Simulation summary

## orthorhombic FeSe2
PET-OMat-S (machine-learned potential) results
volume of the unit cell (6 atoms): 99.56 Å³
volume per atom: 16.59 Å³

## LiLu(CN2)2 [C2/m]
hybrid DFT (HSE06) results
unit cell volume (Z = 2): 199.4 Å³
volume per atom: 12.46 Å³

## SnZn2O3 [#156]
DFT (PBE) results
volume of the conventional unit cell: 172.7 Å³
number of formula units Z: 2

## ZnTaNbO6 [#12]
r2SCAN0 results
unit cell volume (36 atoms): 407.5 Å³

## InAlO3 [#161]
DFT (r2SCAN) results
unit-cell volume (hexagonal axes, 30 atoms): 305.3 Å³

## BaPb3Ti4O12 [#25]
DFT (r2SCAN) results
volume of the conventional unit cell: 261.2 Å³
number of atoms in the cell: 20

## Cu2ZnBr2I2 [#1]
DFT (r2SCAN) results
unit cell volume: 198.5 Å³
number of formula units Z: 1

## CsCd2Cl5 [P-3m1]
HSEsol results
volume of the unit cell: 909.4 Å³
number of formula units Z: 4
volume per atom: 28.42 Å³

## InGa2Sn3 [I-4m2]
DFT (r2SCAN) results
unit cell volume (Z = 2): 294.9 Å³

## BaMg3Te4 [#221]
DFT (PBEsol) results
volume of the unit cell: 248.5 Å³
number of atoms in the cell: 8

## KSrP [#129]
PET-OMAD-S+D3(BJ) (machine-learned potential) results
volume of the conventional unit cell: 196.3 Å³
number of formula units Z: 2

## B2 PtAl [#221]
DFT (PBE) results
unit cell volume: 29.60 Å³
number of formula units Z: 1
volume per atom: 14.80 Å³

## InAu2Sb3 [#156]
DFT (PBEsol) results
unit cell volume (Z = 2): 350.3 Å³
volume per atom: 29.19 Å³

## ScFe6Ga6 [#71]
DFT (PBE) results
unit cell volume: 361.1 Å³
number of formula units Z: 2

## BaSrCd4Ag2Zn2 [#38]
HISS results
unit-cell volume (20 atoms): 511.8 Å³

## PdAg [#11]
EAM (force field) results
volume of the conventional unit cell (Z = 2): 63.18 Å³
volume per atom: 15.79 Å³

## Ba3Co2O6 [#139]
DFT (r2SCAN) results
cell volume: 330.2 Å³
number of atoms in the cell: 22

## LiLa2InS5 [#36]
DFT (r2SCAN) results
unit cell volume: 802.8 Å³
number of atoms in the cell: 36
volume per atom: 22.30 Å³

## WMo [#65]
DFT (PBE) results
unit cell volume: 191.9 Å³
number of formula units Z: 6

## SrMgAg [#129]
DFT (PBEsol) results
cell volume (Z = 2): 165.0 Å³

## TiV2Ga4 [#139]
SG4 results
unit-cell volume (Z = 2): 203.0 Å³

## LaFe9Ga4B [I4/mcm]
DFT (PBE) results
conventional cell volume: 825.6 Å³
number of atoms in the cell: 60

## K3AuTe [#62]
DFT (r2SCAN) results
unit cell volume: 918.0 Å³
number of formula units Z: 4

## B1 RbF
DFT (LDA) results
unit-cell volume (8 atoms): 162.1 Å³